Simulation summary

formula	symmetry	case	theory	remark	result
CsNiCl3-type cesium cadmium bromide	-	Pr$_{\mathrm{Cd}}$ defect	DD-RSH-CAM	further charges may be stable; 4f levels left out	(+/-) defect level above the top of the valence band 4.36 eV; (+/-) defect level below the bottom of the conduction band 1.37 eV
P4ON6	Pnnm	C on O's site	DD-RSH-CAM	-	(+/0) defect level above the top of the valence band 1.14 eV; (+/0) defect level below the bottom of the conduction band 6.59 eV; (0/-) defect level above the top of the valence band 3.99 eV; (0/-) defect level below the bottom of the conduction band 3.74 eV; (-/2-) defect level above the top of the valence band 5.43 eV; (-/2-) defect level below the bottom of the conduction band 2.31 eV
ordered Mg$_{0.25}$Zn$_{0.75}$S	P-43m	Al$_{\mathrm{Zn}}$ defect	r²SCAN with HSE06 band edges	-	(+/0) defect level above the top of the valence band 3.52 eV; (+/0) defect level below the bottom of the conduction band 0.05 eV
monoclinic hafnium oxide	-	Sc$_{\mathrm{Hf}}$–Ta$_{\mathrm{Hf}}$ pair	r2SCAN	-	(0/-) defect level above the top of the valence band 4.09 eV; (-/2-) defect level above the top of the valence band 4.54 eV